Calculated properties

## MoNi (space group R-3m)
DFT-PBEsol results
conventional cell volume (hexagonal axes): 78.31 Å³
number of formula units Z: 3